DFT results

According to r²SCAN+rVV10 with HSE06 band edges, the V_Sb defect in potassium sodium gallium antimonide K6Na3GaSb4 (P63/mmc) (2a site at (0, 0, 0)) (remark: further charges may be stable) has a ZPL energy for hole capture by the +1 charge state of 0.69 eV, a reorganization energy for hole capture by the q = +1 defect of 0.20 eV, an average phonon energy for hole capture in charge state +1 of 17 meV, a Huang–Rhys factor (lower bound) for hole capture in the +1 charge state of 11.6, a classical barrier height Eb for nonradiative h⁺ capture at q = +1 of 0.32 eV and a peak emission energy Eem for hole capture at charge +1 (if radiative) of 0.50 eV.
According to r²SCAN+rVV10 with HSE06 band edges, the V_Al defect in aluminum tin selenide Al4SnSe7 (Pc) (2a site at (0.5, 0.07, 0.0)) has a ZPL energy for electron capture by the -2 charge state of 1.27 eV, a reorganisation energy λ for electron capture by a centre of charge -2 of 0.56 eV, an avg. phonon energy (e⁻ capture at q = -2) of 24 meV, a Huang–Rhys factor (lower bound) for electron capture in the -2 charge state of 23.5, a classical electron capture barrier for charge state -2 of 0.23 eV and a PL band maximum ħω_max for radiative capture of a CBM electron in charge state -2 of 0.72 eV.